Computed values

rhombohedral CaCu₂Si in R3̄m, #166
functional: r2SCAN
energy above hull: 14 meV/atom
cohesive energy: 3.96 eV/atom
states at Fermi level: 0.32 per eV per atom
unenhanced Sommerfeld coefficient: 3.04 mJ/(mol K²)
density: 4.54 g/cm³

C15 Laves phase BaRh₂
functional: r2SCAN
energy above hull: 42 meV/atom
cohesive energy: 4.46 eV/atom
states at Fermi level: 0.80 per eV per atom
unenhanced Sommerfeld coefficient: 5.70 mJ/(mol K²)
density: 9.39 g/cm³

cubic SmFe₄P₁₂ in Im3̄, #204
functional: r2SCAN
energy above hull: 17 meV/atom
states at Fermi level: 0.37 per eV per atom
unenhanced Sommerfeld coefficient: 15.0 mJ/(mol K²)
density: 5.27 g/cm³
observed: Sommerfeld coefficient = 371 mJ/(mol K²)

orthorhombic CrRuP₂ in Cmc2₁, #36
functional: r2SCAN
energy above hull: 41 meV/atom
cohesive energy: 4.73 eV/atom
states at Fermi level: 0.19 per eV per atom
unenhanced Sommerfeld coefficient: 1.80 mJ/(mol K²)
density: 6.62 g/cm³

monoclinic Sr₂PtSn in P2₁/m, #11
functional: r2SCAN
energy above hull: 72 meV/atom
cohesive energy: 3.94 eV/atom
states at Fermi level: 0.23 per eV per atom
unenhanced Sommerfeld coefficient: 2.20 mJ/(mol K²)
density: 6.43 g/cm³
formation energy with spin-orbit coupling: -0.781 eV/atom

ScTi3Cu2 in P4mm
functional: r2SCAN
energy above hull: 77 meV/atom
cohesive energy: 4.38 eV/atom
states at Fermi level: 0.77 per eV per atom
unenhanced Sommerfeld coefficient: 10.92 mJ/(mol K²)
density: 5.39 g/cm³

orthorhombic Y₄PtTe₃ in Cmmm, #65
functional: r²SCAN+rVV10
energy above hull: 46 meV/atom
cohesive energy: 5.39 eV/atom
states at Fermi level: 0.53 per eV per atom
unenhanced Sommerfeld coefficient: 10.08 mJ/(mol K²)
density: 6.85 g/cm³
formation energy with spin-orbit coupling: -1.506 eV/atom

tetragonal Ti₂TaZn₃ in P4/mmm, #123
functional: r2SCAN
energy above hull: 46 meV/atom
cohesive energy: 3.81 eV/atom
states at Fermi level: 0.46 per eV per atom
unenhanced Sommerfeld coefficient: 6.48 mJ/(mol K²)
density: 8.45 g/cm³
formation energy with spin-orbit coupling: -0.188 eV/atom

monoclinic MnPd₃Ga₂ in P2/m, #10
functional: r2SCAN
energy above hull: 45 meV/atom
cohesive energy: 4.11 eV/atom
states at Fermi level: 0.31 per eV per atom
unenhanced Sommerfeld coefficient: 4.38 mJ/(mol K²)
density: 9.73 g/cm³

Y6Ru2Bi in Immm
functional: r2SCAN
energy above hull: 56 meV/atom
cohesive energy: 4.85 eV/atom
states at Fermi level: 0.68 per eV per atom
unenhanced Sommerfeld coefficient: 14.40 mJ/(mol K²)
density: 6.50 g/cm³
formation energy with spin-orbit coupling: -0.441 eV/atom

NH4CuCl3 in P-4m2
functional: r²SCAN+U
energy above hull: 32 meV/atom
states at Fermi level: 0.12 per eV per atom
unenhanced Sommerfeld coefficient: 2.61 mJ/(mol K²)
density: 2.74 g/cm³
observed: NH4CuCl3 (P21/c): density = 2.42 g/cm³

tetragonal Y₂Rh₃CuGe₄ in P4̄m2, #115
functional: r2SCAN
energy above hull: 82 meV/atom
cohesive energy: 5.17 eV/atom
states at Fermi level: 0.55 per eV per atom
unenhanced Sommerfeld coefficient: 13.0 mJ/(mol K²)
density: 7.98 g/cm³